Q: What does PBEsol+DMFT give for Mo2V [C2/m, monoclinic]?
A: The Sommerfeld coefficient is 4.506 mJ/(mol K²).

Q: What does r²SCAN give for CuPdBaSi2 [I-4m2, tetragonal]?
A: The convex hull distance ΔE_hull is 119 meV/atom, the cohesive energy (E_coh) is 4.32 eV/atom, the electronic DOS g(EF) is 0.51 per eV per atom, the bare linear specific-heat coefficient γb is 6.05 mJ/(mol K²) and the crystallographic density Dx is 6.19 g/cm³.

Task: estimate the PBEsol+DMFT result for TiHf3CN3 [Pmmm, orthorhombic].
Answer: Sommerfeld coefficient 7.888 mJ/(mol K²)

Q: What does r²SCAN give for V5Sb4 [I4/m, tetragonal]?
A: The mass-specific heat capacity at room temperature is 0.291 J g⁻¹ K⁻¹ and the electronic heat capacity is 2.7 J/(mol K).

Q: What does r²SCAN give for VPdO4 [I4_1md, tetragonal]?
A: The constant-volume heat capacity (Cv, 50 K) is 10.8 J/(mol K), the constant-volume heat capacity (Cv, 100 K) is 36.6 J/(mol K), the constant-volume heat capacity (Cv, 200 K) is 82.8 J/(mol K), the constant-volume heat capacity (Cv, 298 K) is 109.8 J/(mol K), the constant-volume heat capacity (Cv, 600 K) is 137.4 J/(mol K) and the constant-volume heat capacity (Cv, 1000 K) is 145.2 J/(mol K).

Q: What does PBEsol+DMFT give for the (111) NiRh3 surface [Pm-3m, cubic] (6.4 Å thick)?
A: The Sommerfeld coefficient is 57.44 mJ/(mol K²).

Task: estimate the PBEsol+DMFT result for D022 Pt3V.
Answer: Sommerfeld coefficient 16.980 mJ/(mol K²)

Q: What does r²SCAN give for AlRuFeHf [F-43m, cubic]?
A: The convex hull distance ΔE_hull is 116 meV/atom, the cohesive energy (E_coh) is 5.71 eV/atom, the electronic DOS g(EF) is 0.18 per eV per atom, the bare linear specific-heat coefficient γb is 1.64 mJ/(mol K²), the crystallographic density Dx is 10.21 g/cm³ and the heat of formation with spin-orbit effects included is -0.488 eV/atom.